Computed values

- PbSnS2 (space group No. 11), temperature: 600, bands: hse06, carriers: electrons, doping: 19: AMSET without the carriers' screening of phonons (r2SCAN's bands fitted to HSE06's, with spin-orbit coupling) Seebeck coefficient calculated with AMSET at 600 K and an electron concentration of 10¹⁹ cm⁻³ -346 μV K⁻¹, peak n-type thermoelectric power factor S²σ at 600 K from AMSET 25.2 μW/(cm K²), AMSET power factor at 600 K and optimal electron doping along the most favourable axis 45.8 μW/(cm K²), best-to-worst-axis S²σ ratio at 600 K from AMSET, at the electron concentration that maximizes the best-axis S²σ 3.5, ZT at optimal n-type doping (T = 600 K, assumed κ_L) 0.60
- Pr2Pd2In (space group No. 127), V_In^×, In-rich: DFT (r2SCAN) formation energy of the unrelaxed defect 2.26 eV, change in total magnetic moment excluding 4f moments 0.0 μ_B
- lanthanum vanadate (space group No. 14), v_O, site 4e at 0.39 0.22 0.12: r2SCAN with HSE06 band edges (remark: further charges may be stable) (2+/+) defect level above the top of the valence band 3.35 eV, (2+/+) defect level below the bottom of the conduction band 1.80 eV
- In2Ti2O7 (space group No. 12): DD-RSH-CAM with spin-orbit coupling calculated lowest direct band-to-band transition energy minus band gap in DD-RSH-CAM 0.07 eV
- Ga4Pb (space group No. 87): PET-OMat-S (machine-learned potential) (remark: without LO-TO splitting) maximum zone-center phonon frequency (no LO-TO splitting) 146 1/cm
- CsTiSeS2(110) surface (space group No. 2), 10.3 Å film: DFT (r2SCAN) (remark: doubtful: it includes the strain energy of another functional's geometry) surface energy per unit area 0.64 J m-2
- BiThTe(001) surface (space group No. 129): DFT (r2SCAN) r2SCAN molecular adsorption energy of H2O -0.84 eV
- Cd2LaZn3 (space group No. 191): DFT (PBEsol) wavenumber of the lowest-lying optical phonon at the Brillouin zone centre (negative if imaginary) 40.77 1/cm
- ordered Cd0.25Zn0.75Al2S4 (space group No. 160): r2SCAN shifted to the HSE06 gap long-wavelength limit of the optical refractive index n_∞ 2.39, electronic contribution to the dielectric constant 5.73, real part of the complex refractive index at 589 nm 2.48, optical birefringence (λ → ∞) 0.000, optical anisotropy Δn (589 nm) 0.000, ν_d 22
- Ti2MnFePt2Al2 (space group P-4m2): DFT-LDA D(E) averaged from about 0.2 eV below to about 0.2 eV above E_F 0.390 states/eV per atom, spin polarization P close to the Fermi level 28.83 %, largest single-site spin moment (m_max) 0.953 μ_B, magnetocrystalline anisotropy per atom (positive favours an easy axis over an easy plane) -0.016 meV atom⁻¹, MAE per unit volume (positive for easy-axis anisotropy) -0.195 MJ/m³, orbital part of the moment on the most strongly magnetic element -0.013 μ_B
- SrBiO2Br (space group No. 63), N_O: r2SCAN with HSE06 band edges (3+/2+) defect level below the bottom of the conduction band 4.01 eV, (0/-) defect level above the top of the valence band 1.54 eV, (0/-) defect level below the bottom of the conduction band 2.71 eV
- NaNdGa4S8 (space group No. 70): DFT (r2SCAN) (remark: 4f levels left out) convex hull distance ΔE_hull 0.0 meV atom⁻¹, theoretical density 3.72 g/cm^3
- La2RhPt7P (space group No. 38): DFT (r2SCAN) Drude plasma energy ħΩ_p 3.78 eV, rms band velocity at the Fermi level 5.00 ×10⁵ m/s, interconnect figure of merit ρλ 17.9 ×10⁻¹⁶ Ω m², minimum plasma frequency 2.79 eV, maximum plasma frequency 4.72 eV, resistivity × MFP along the best axis 11.4 ×10⁻¹⁶ Ω m²
- Rh2NiIn3 (space group P-3m1), (10-10) surface, 7.8 Å film: DFT (PBEsol) electron work function 4.49 eV
- Na3DyCl6 (space group P21/c), O on Cl's site, site 4e at 0.25 0.69 0.42: r2SCAN+rVV10 with HSE06 band edges (remark: 4f levels left out) (2+/+) defect level above the top of the valence band 0.51 eV, (2+/+) defect level below the bottom of the conduction band 6.26 eV, (+/0) defect level above the top of the valence band 1.50 eV, (+/0) defect level below the bottom of the conduction band 5.26 eV, (0/-) defect level above the top of the valence band 1.90 eV, (0/-) defect level below the bottom of the conduction band 4.86 eV
- Ru on AlAs(001): DFT (r2SCAN) interfacial energy per unit area (γ_int) 1.34 J m-2